{"formula": "rhombohedral Al2S3", "sg": "R-3c, rhombohedral", "xc": "r2SCAN meta-GGA", "strongest infrared line [cm-1]": 359, "strongest infrared line's intensity [km/mol]": 1654, "total infrared intensity [km/mol]": 3843, "highest polar longitudinal frequency [cm-1]": 487}
{"formula": "triclinic TlBi2Cl7", "sg": "P-1, triclinic", "xc": "r²SCAN+rVV10 and r²SCAN", "strongest infrared line [cm-1]": 80, "strongest infrared line's intensity [km/mol]": 259, "total infrared intensity [km/mol]": 2542, "highest polar longitudinal frequency [cm-1]": 284}
{"formula": "tetragonal Ag5(PO4)Te", "sg": "P4/nmm, tetragonal", "xc": "r2SCAN meta-GGA", "strongest infrared line [cm-1]": 969, "strongest infrared line's intensity [km/mol]": 2122, "total infrared intensity [km/mol]": 5285, "highest polar longitudinal frequency [cm-1]": 1017}
{"formula": "PbSb2O6-type SrSb2O6", "sg": "P-31m", "xc": "r2SCAN meta-GGA", "strongest infrared line [cm-1]": 517, "strongest infrared line's intensity [km/mol]": 2193, "total infrared intensity [km/mol]": 5282, "highest polar longitudinal frequency [cm-1]": 693}